crystal & space group & system & theory & remark & result \\
\hline
Ni5Cu3Zn3 & P1 & - & DFT (r2SCAN) & - & shear modulus of elasticity 65.0 GPa; modulus of elasticity 173 GPa; Poisson's coefficient ν 0.33; density 9.05 g/cm3; hydrostatic bulk modulus 174 GPa; elastic anisotropy index Aᵁ 1.6 \\
ScNb2Ga2 & P4/mbm & - & DFT (r2SCAN) & - & absolute value of eQV_zz/h at the niobium nucleus 52.6 MHz; highest zero-field quadrupole resonance frequency of the Nb nuclei 8.37 MHz; gallium electric field gradient (V_zz) -1.74 ×10²¹ V/m²; Ga quadrupolar asymmetry parameter η_Q 0.09; absolute value of eQV_zz/h at the gallium nucleus 7.21 MHz; highest zero-field quadrupole resonance frequency of the Ga nuclei 3.61 MHz \\
In5MnPt6 & Immm & - & r2SCAN+rVV10 & - & net magnetization 0.38 μ_B/atom \\
Na3SmBr6 & R-3 & Na self-interstitial & r2SCAN+rVV10 with HSE06 band edges & further charges may be stable & zero-phonon line (ZPL) for hole capture at q = 0 4.45 eV; structural relaxation energy after a defect of charge 0 captures a hole 0.67 eV; mean phonon energy of the q → q + 1 hole-capture transition with q = 0 21 meV; lower bound to the Huang-Rhys S factor for hole capture at a centre in charge state 0 31.6; classical NMP hole-capture barrier (initial charge state 0) 5.30 eV; PL band maximum ħω_max for radiative capture of a VBM hole in charge state 0 3.77 eV \\
tetragonal Ruddlesden-Popper Sr3Hf2O7 & - & - & hybrid DFT (HSE06) & - & computed band gap 5.27 eV \\
alamosite (lead(II) metasilicate) & - & - & r2SCAN0 & - & computed band gap 5.16 eV \\
orthorhombic KCuO2 (010) on top of rhombohedral Sb2Te2Se (0001) & - & - & r2SCAN+rVV10 with HSE06 band edges & - & valence band offset (KCuO2 relative to Sb2Te2Se) -0.694 eV; conduction band offset (KCuO2 relative to Sb2Te2Se) 2.04 eV \\
SnGe2Pb2 & Cm & - & DFT (r2SCAN) & - & lowest optical phonon frequency at Γ (imaginary shown as negative) 14.82 1/cm \\
Ba8PdPt3 & R-3m & - & r2SCAN+rVV10 & - & enthalpy of formation -0.61 eV per atom \\
SrZn7Al5 & Imm2 & - & DFT (r2SCAN) & - & enthalpy of formation -0.09 eV per atom \\
CsPbPO4 & Pnma & - & DFT (r2SCAN) & - & avg. on-site spring constant k of Cs 38 N/m; avg. on-site spring constant k of Pb 116 N/m; avg. on-site spring constant k of P 943 N/m; avg. on-site spring constant k of O 288 N/m \\
Sr2Sb2O2S3 & C2/m & holes & HSE06 with spin–orbit coupling & - & thermopower at 600 K for a doping level of 1e+18 cm⁻³ 559 μV K⁻¹; thermopower at 600 K for a doping level of 1e+19 cm⁻³ 363 μV K⁻¹; thermopower at 600 K for a doping level of 1e+20 cm⁻³ 182 μV K⁻¹; thermopower at 600 K for a doping level of 1e+21 cm⁻³ 75 μV K⁻¹ \\